Simulation summary

monoclinic Rb3Se6Th2Tl (C2/m); r²SCAN+rVV10; electric field gradient (EFG) Vzz at thallium nuclei: 11.7 ×10²¹ V/m²; ηQ(Tl): 0.35; electric field gradient (EFG) Vzz at thorium nuclei: 14.4 ×10²¹ V/m²; ηQ(Th): 0.55; abs(CQ) for Th: 1084 MHz; frequency of the uppermost Th NQR line: 309 MHz
monoclinic O5PoRa2 (C2/c); r²SCAN; electric field gradient (EFG) Vzz at radium nuclei: 26.5 ×10²¹ V/m²; ηQ(Ra): 0.91; electric field gradient (EFG) Vzz at polonium nuclei: 44.9 ×10²¹ V/m²; ηQ(Po): 0.12
Ta3C2As (P63/mmc); r²SCAN; electric field gradient (EFG) Vzz at carbon nuclei: -0.07 ×10²¹ V/m²; ηQ(C): 0.00; electric field gradient (EFG) Vzz at arsenic nuclei: -1.25 ×10²¹ V/m²; ηQ(As): 0.00; abs(CQ) for As: 9.39 MHz; frequency of the uppermost As NQR line: 4.70 MHz
SbBrF8 (Pcca); r²SCAN+rVV10; electric field gradient (EFG) Vzz at antimony nuclei: -7.16 ×10²¹ V/m²; ηQ(Sb): 0.28; abs(CQ) for Sb: 94.1 MHz; frequency of the uppermost Sb NQR line: 27.8 MHz; electric field gradient (EFG) Vzz at bromine nuclei: -164 ×10²¹ V/m²; ηQ(Br): 0.14